First-principles data

We ran r2SCAN+rVV10 on Sb2Te2Se (R-3m) and found that its electron affinity (EA) of a single layer is 4.24 eV, its geometric thickness of one layer (without vdW radii) is 7.06 Å, its layer strain upon isolation from the bulk is -0.3 %, its interlayer d-spacing of the bulk is 10.17 Å and its closest interlayer contact distance is 3.96 Å.
We ran r2SCAN+rVV10 on zinc perrhenate (P$\bar{3}$m1) and found that its electron affinity (EA) of a single layer is 4.44 eV, its geometric thickness of one layer (without vdW radii) is 6.89 Å, its layer strain upon isolation from the bulk is 0.3 %, its interlayer d-spacing of the bulk is 6.00 Å and its closest interlayer contact distance is 3.17 Å.
When SnOF$_2$ (Pca2$_1$) is calculated with r2SCAN+rVV10, the electron affinity (EA) of a single layer is 7.40 eV, the geometric thickness of one layer (without vdW radii) is 5.79 Å, the layer strain upon isolation from the bulk is 0.0 %, the interlayer d-spacing of the bulk is 7.51 Å and the closest interlayer contact distance is 2.70 Å.
When BiGaCl (P-1) is calculated with r2SCAN+rVV10, the electron affinity (EA) of a single layer is 3.81 eV, the geometric thickness of one layer (without vdW radii) is 3.44 Å, the interlayer d-spacing of the bulk is 4.89 Å and the closest interlayer contact distance is 3.19 Å.
We ran r2SCAN+rVV10 on NbS2 (P-6m2) and found that its electron affinity (EA) of a single layer is 6.05 eV, its geometric thickness of one layer (without vdW radii) is 3.12 Å, its layer strain upon isolation from the bulk is 0.0 %, its interlayer d-spacing of the bulk is 6.68 Å and its closest interlayer contact distance is 3.55 Å.
We ran r2SCAN+rVV10 on TaS2 (P63/mmc) (layer: kind 2 of 2) and found that its electron affinity (EA) of a single layer is 5.91 eV, its geometric thickness of one layer (without vdW radii) is 3.12 Å, its interlayer d-spacing of the bulk is 5.99 Å and its closest interlayer contact distance is 3.50 Å.
When NaTlBeF$_4$ (P2$_1$/m) is calculated with r2SCAN+rVV10, the electron affinity (EA) of a single layer is 1.16 eV, the geometric thickness of one layer (without vdW radii) is 5.42 Å, the interlayer d-spacing of the bulk is 7.19 Å and the closest interlayer contact distance is 3.13 Å.
We ran r2SCAN+rVV10 on Hg3(BO3)2 (R-3c) and found that its electron affinity (EA) of a single layer is 2.59 eV, its geometric thickness of one layer (without vdW radii) is 0 Å, its layer strain upon isolation from the bulk is 0.8 %, its interlayer d-spacing of the bulk is 2.09 Å and its closest interlayer contact distance is 2.67 Å.